Calculated properties

Compound, Space group, Functional, Result
intermetallic RhAl2, #139, r²SCAN, conventional cell volume 83.76 Å³; number of formula units Z 2
scandium gallium aluminum nitride (ScGaAlN3), #44, GGA-PBE, conventional cell volume 119.7 Å³; number of atoms in the cell 12
magnesium zinc telluride (Mg3ZnTe4), #121, r²SCAN+rVV10, conventional cell volume 514.7 Å³; number of formula units Z 2; volume per atom 32.17 Å³
Zr2SiN4, Pm, LDA, conventional cell volume 199.3 Å³; number of formula units Z 2; volume per atom 14.24 Å³
Cd4S3Se, P3m1, RPBE, conventional cell volume 222.8 Å³; number of formula units Z 1
Hf2SSeTe2, #12, SevenNet-0 (machine-learned potential), conventional cell volume 673.2 Å³; number of formula units Z 4; volume per atom 28.05 Å³
In2SbP, #122, r²SCAN+rVV10, conventional cell volume 475.5 Å³; number of formula units Z 4
tin ditelluride, #227, SevenNet-l3i5 (machine-learned potential), conventional cell volume (48 atoms) 1702 Å³
intermetallic NbVMo3, #63, r²SCAN, conventional cell volume 310.2 Å³; number of formula units Z 4
scandium indium nitride (Sc4InN5), #12, MACE-MPA-0+D3(BJ) (machine-learned potential), conventional cell volume (20 atoms) 228.3 Å³; volume per atom 11.42 Å³
Eu2CBi, #9, r²SCAN+rVV10, conventional cell volume (Z = 8) 855.0 Å³
intermetallic Na2MnBi2, #72, r²SCAN, conventional cell volume 619.6 Å³; number of formula units Z 4